DFT results

When monoclinic CsRb₂PuI₈ (space group #10) is calculated with r2SCAN+U, the shortest Pu–I bond length is 3.02 Å, the first-neighbor distance r(I–I) is 3.23 Å, the shortest Rb–I bond length is 3.68 Å and the shortest Cs–I bond length is 4.04 Å.

When miassite (Rh₁₇S₁₅) is calculated with r²SCAN, the shortest Rh–S bond length is 2.28 Å.

When rhombohedral ordered K₀.₅Li₀.₅PaS₃ (space group #146) is calculated with r2SCAN+rVV10, the shortest Pa–S bond length is 2.62 Å, the shortest Li–S bond length is 2.77 Å and the shortest K–S bond length is 3.04 Å.

When orthorhombic TaTe₅ (space group #63) is calculated with r2SCAN+rVV10, the first-neighbor distance r(Te–Te) is 2.79 Å and the shortest Ta–Te bond length is 2.85 Å.

We ran r²SCAN on tetragonal ScMgSn₂ (space group #139) and found that its shortest Sc–Mg bond length is 3.17 Å and its first-neighbor distance r(Sn–Sn) is 3.17 Å.

When monoclinic Co₂VSe₄ (space group #8) is calculated with r²SCAN, the shortest Co–Se bond length is 2.37 Å and the shortest V–Se bond length is 2.38 Å.

We ran r2SCAN+U+rVV10 on monoclinic RbAgCoBr₄ (space group #11) and found that its shortest Co–Br bond length is 2.39 Å, its shortest Ag–Br bond length is 2.66 Å and its shortest Rb–Br bond length is 3.38 Å.

We ran r²SCAN on monoclinic FeTeSe (space group #10) and found that its shortest Fe–Se bond length is 2.44 Å and its shortest Fe–Te bond length is 2.76 Å.

We ran r²SCAN on hexagonal RhPtZn₃Sn₂ (space group #194) and found that its shortest Rh–Zn bond length is 2.47 Å, its first-neighbor distance r(Zn–Zn) is 2.51 Å, its shortest Pt–Zn bond length is 2.65 Å and its shortest Rh–Sn bond length is 2.72 Å.

We ran r²SCAN on orthorhombic KBaVO₄ (space group #62) and found that its shortest V–O bond length is 1.70 Å, its shortest Ba–O bond length is 2.69 Å and its shortest K–O bond length is 2.73 Å.

When tetragonal SmRh₂B₂C (space group #139) is calculated with r²SCAN, the shortest B–C bond length is 1.50 Å, the shortest Rh–B bond length is 2.19 Å and the shortest Sm–C bond length is 2.70 Å.

We ran r²SCAN on cubic EuPtSi (space group #198) and found that its shortest Pt–Si bond length is 2.33 Å and its shortest Eu–Pt bond length is 3.23 Å.

We ran r²SCAN on orthorhombic CsVO₂(NO₃)₂ (space group #19) and found that its shortest N–O bond length is 1.22 Å, its shortest V–O bond length is 1.57 Å and its shortest Cs–O bond length is 3.08 Å.

When La3Ir3Sb4 (space group I-43d) is calculated with r²SCAN, the shortest Ir–Sb bond length is 2.76 Å and the shortest La–Ir bond length is 3.06 Å.

When trigonal Rb₃CaPb₂Br₉ (space group #164) is calculated with r2SCAN+rVV10, the shortest Ca–Br bond length is 2.82 Å, the shortest Pb–Br bond length is 2.92 Å and the shortest Rb–Br bond length is 3.87 Å.

We ran r²SCAN on tetragonal Ti₂RuZn (space group #123) and found that its shortest Ti–Ru bond length is 2.68 Å and its shortest Ti–Zn bond length is 2.68 Å.